First-principles data

orthorhombic BaF2 (Pnma) by DFT (PBE) → unit cell volume 224.7 Å³, number of formula units Z 4
BaRb2SiSe4 (#121) by r2SCAN meta-GGA → unit cell volume 585.2 Å³, number of formula units Z 2, volume per atom 36.57 Å³
CuMn3Br8 (C2/m) by r²SCAN+U+rVV10 → unit cell volume 628.1 Å³, number of atoms in the cell 24
Lu2Si2O7 (C2/m) by MACE-MPA-0 (machine-learned potential) → unit cell volume 280.1 Å³, number of atoms in the cell 22
Rh4Zr4SbAs3 (#215) by DFT (PBEsol) → unit cell volume (12 atoms) 226.2 Å³
GaCuAsBr (#24) by DFT (PBE) → unit cell volume 398.5 Å³, number of formula units Z 4, volume per atom 24.90 Å³
TiHfBaEuO6 (#216) by DFT (PBE) → unit cell volume (Z = 4) 538.4 Å³
La5In2 (C2/c) by r2SCAN meta-GGA → unit cell volume 939.1 Å³, number of formula units Z 4